Computed values

[DFT-r2SCAN] Ga₅Ge₂ (space group Cmc2₁): total magnetic moment = 0.00 μB per formula unit
[DFT-r2SCAN] CMnV₂ (space group P6₃/mmc): net moment per formula unit = 0.00 μB
[DFT-PBE] YCr2Ge (space group Ama2): net moment = 0.00 μB/formula unit
[AM05] CMn₂Zn (space group R-3m): total spin moment = 4.11 μB per formula unit
[rev-vdW-DF2] I₂Si (space group P-1): magnetic moment per formula unit = 0.00 μB
[DFT-r2SCAN] Mg3NiTi5N9 (space group C2/m) (remark: the magnetic order is undecided): total spin moment = 1.56 μB per formula unit
[DFT-r2SCAN] Lu₃Pd₈Sb₄ (space group Fm-3m): total magnetic moment = 0.00 μB per formula unit
[BEEF-vdW] Ca₆Cu₂₂Mg (space group Fm-3m): total magnetic moment = 0.00 μB per formula unit
[DFT-r2SCAN] Ba₂Mn₂O₅ (space group C2): net magnetic moment = 0.00 μB per formula unit
[DFT-PBEsol] CuSiY (space group P6₃/mmc): magnetic moment per formula unit = 0.00 μB
[DFT-r2SCAN] Cr₂N₅Ti₃ (space group C2/m) (remark: another spin order may be lower): magnetic moment = 3.82 μB/formula unit
[r²SCAN+U] Mg2Mn3O8 (space group R-3m): magnetic moment = 9.00 μB per formula unit
[r²SCAN+rVV10] AgO₂Tl (space group R-3m): net moment = 0.00 μB/formula unit
[DFT-r2SCAN] Li₂MnN₂ (space group P4₂/nmc) (remark: the magnetic order is undecided): net moment per formula unit = 0.00 μB
[DFT-r2SCAN] AlGdO₃ (space group R-3c): total spin moment = 0.00 μB/formula unit
[r²SCAN+rVV10] Mn₂OPRb (space group I4mm): total magnetic moment per formula unit = 0.00 μB
[r²SCAN+rVV10] Mg₂O₅Sc₂ (space group R-3m): total magnetic moment per formula unit = 0.00 μ_B
[DFT-r2SCAN] CaPtSn (space group Pnma): magnetic moment = 0.00 μB per formula unit
[DFT-HSE06] BO₄V (space group C222₁): magnetic moment = 0.00 μB/formula unit
[DFT-PBEsol] AlIrLa₂O₆ (space group P2₁/c): total spin moment = 0.00 μB/formula unit
[DFT-r2SCAN] O₁₂Sm₆W (space group R-3) (remark: 4f moments left out): net moment = 0.00 μB/formula unit
[DFT (LDA)] Co₃Ni (space group Pm-3m): total spin moment per formula unit = 5.43 μB
[DFT-HSE06] ZnGa2GeP4 (space group I-42m): total magnetic moment per formula unit = 0.00 μB
[r²SCAN+U] F₄KMnO₂Si (space group P-1) (remark: the magnetic order is undecided): magnetic moment per formula unit = 4.00 μB
[DFT-r2SCAN] Ti₂O₃(OH)₂·2H₂O (space group Pmn2₁): magnetic moment per formula unit = 0.00 μB
[optB88-vdW] CoTi (space group Pm-3m) (remark: doubtful): net moment per formula unit = 0.59 μB
[DFT-PBEsol] AgPbTh (space group P6₃mc): total spin moment per formula unit = 0.00 μB
[DFT-PBEsol] Cu₅V (space group Cmmm) (remark: another spin order may be lower): magnetic moment = 2.11 μB per formula unit
[DFT-PBEsol] FeInO₃ (space group Pm-3m) (remark: another spin order may be lower): total magnetic moment = 2.79 μB per formula unit
[DFT-r2SCAN] MgN₂Ta (space group P6₃/mmc): magnetic moment = 0.00 μB per formula unit
[DFT-r2SCAN] LaZr2Si (space group P42/n) (remark: the magnetic order is undecided): total magnetic moment = 0.33 μB per formula unit
[r²SCAN+D4] Br₄Ga₂Zn (space group Fddd): total magnetic moment per formula unit = 0.00 μB